DFT results

| compound | symmetry | measured | method | result |
|---|---|---|---|---|
| Cu₂Pd₅V | #139 | - | r²SCAN | formation energy relative to the convex hull 0.0 meV/atom; cohesive energy Ec 4.32 eV atom⁻¹; mass per unit volume 10.6 g/cm3 |
| digallium pentatelluride (Ga₂Te₅) | #87 | density = 5.85 g/cm³ (tetragonal, single crystal, directly measured density) | r2SCAN+rVV10 | formation energy relative to the convex hull 0.0 meV/atom; cohesive energy Ec 2.94 eV atom⁻¹; mass per unit volume 5.87 g/cm3; formation energy with SOC -0.282 eV atom⁻¹ |
| UBr3Cl | C2/m | UBr3Cl (phase not stated): formation enthalpy = -852.3 kJ/mol (single crystal, 298.15 K, solution calorimetry) | r2SCAN+rVV10 | formation energy relative to the convex hull 17 meV/atom; cohesive energy Ec 4.09 eV atom⁻¹; mass per unit volume 5.17 g/cm3; formation energy with SOC -1.740 eV atom⁻¹ |
| KAlPH | P63mc | - | r²SCAN | formation energy relative to the convex hull 0.0 meV/atom; cohesive energy Ec 3.17 eV atom⁻¹; mass per unit volume 2.01 g/cm3 |
| lithium triniobate (LiNb₃O₈) | #15 | - | r²SCAN | formation energy relative to the convex hull 0.0 meV/atom; cohesive energy Ec 6.50 eV atom⁻¹; mass per unit volume 4.98 g/cm3 |
| GeNaO₅W | #15 | - | r2SCAN+U | formation energy relative to the convex hull 14 meV/atom; mass per unit volume 5.87 g/cm3 |
| Ba₃Br₂O₈Te₃ | #62 | - | r²SCAN | formation energy relative to the convex hull 0.0 meV/atom; cohesive energy Ec 4.44 eV atom⁻¹; mass per unit volume 5.19 g/cm3; formation energy with SOC -2.035 eV atom⁻¹ |
| AgF₈Fe₂ | #12 | - | r2SCAN+U | formation energy relative to the convex hull 82 meV/atom; mass per unit volume 4.51 g/cm3 |
| FrH₄O₅Sb | #2 | - | r²SCAN | formation energy relative to the convex hull 0.0 meV/atom; mass per unit volume 4.98 g/cm3; formation energy with SOC -1.383 eV atom⁻¹ |
| CoCrCsF₆ | #12 | - | r2SCAN+U | formation energy relative to the convex hull 0.0 meV/atom; mass per unit volume 4.25 g/cm3 |
| AlH₂K | #63 | - | r²SCAN | formation energy relative to the convex hull 10 meV/atom; cohesive energy Ec 2.53 eV atom⁻¹; mass per unit volume 1.46 g/cm3 |
| GaNa₂PaS₅ | #36 | - | r2SCAN+rVV10 | formation energy relative to the convex hull 81 meV/atom; cohesive energy Ec 4.44 eV atom⁻¹; mass per unit volume 3.96 g/cm3; formation energy with SOC -1.392 eV atom⁻¹ |
| As₃Sr₄ | #55 | - | r2SCAN+rVV10 | formation energy relative to the convex hull 0.0 meV/atom; cohesive energy Ec 3.79 eV atom⁻¹; mass per unit volume 4.50 g/cm3 |
| MgZnSn2As4 | I-4 | - | r2SCAN+rVV10 | formation energy relative to the convex hull 8 meV/atom; cohesive energy Ec 3.15 eV atom⁻¹; mass per unit volume 4.98 g/cm3; formation energy with SOC -0.316 eV atom⁻¹ |
| Ca₂GeS₄ | #4 | Ca2GeS4 (orthorhombic, Pnma): density = 2.58 g/cm³ | r²SCAN | formation energy relative to the convex hull 58 meV/atom; cohesive energy Ec 4.39 eV atom⁻¹; mass per unit volume 2.89 g/cm3 |
| Cs2CdTe2 | Ibam | - | r2SCAN+rVV10 | formation energy relative to the convex hull 0.0 meV/atom; cohesive energy Ec 2.67 eV atom⁻¹; mass per unit volume 4.69 g/cm3; formation energy with SOC -1.088 eV atom⁻¹ |
| BiFeO4 | Cmmm | - | r2SCAN+U | formation energy relative to the convex hull 42 meV/atom; mass per unit volume 7.53 g/cm3; formation energy with SOC -1.189 eV atom⁻¹ |
| half-Heusler BiPdSc | - | - | r²SCAN | formation energy relative to the convex hull 0.0 meV/atom; cohesive energy Ec 4.38 eV atom⁻¹; mass per unit volume 8.84 g/cm3; formation energy with SOC -0.865 eV atom⁻¹ |
| BBaBiO₄ | #12 | - | r²SCAN | formation energy relative to the convex hull 16 meV/atom; cohesive energy Ec 5.51 eV atom⁻¹; mass per unit volume 6.38 g/cm3; formation energy with SOC -2.330 eV atom⁻¹ |
| Cl₆CoSbTl | #149 | - | r2SCAN+U+rVV10 | formation energy relative to the convex hull 60 meV/atom; mass per unit volume 3.78 g/cm3; formation energy with SOC -0.987 eV atom⁻¹ |
| orthorhombic GeS2 | Fdd2 | density = 3.01 g/cm³ (orthorhombic, 298 K); GeS2 (phase not stated): cohesive energy = 3.63 eV per atom (heats of formation) | r2SCAN+rVV10 | formation energy relative to the convex hull 6 meV/atom; cohesive energy Ec 3.80 eV atom⁻¹; mass per unit volume 2.99 g/cm3 |
| C5H5Cl2N3 | Iba2 | - | r2SCAN+rVV10 | formation energy relative to the convex hull 211 meV/atom; cohesive energy Ec 4.65 eV atom⁻¹; mass per unit volume 1.83 g/cm3 |
| Cs₂I₆InTi | #12 | - | r2SCAN+U+rVV10 | formation energy relative to the convex hull 38 meV/atom; mass per unit volume 4.52 g/cm3; formation energy with SOC -1.177 eV atom⁻¹ |
| As₂BaO₈Ti | #147 | - | r²SCAN | formation energy relative to the convex hull 14 meV/atom; cohesive energy Ec 5.21 eV atom⁻¹; mass per unit volume 4.45 g/cm3 |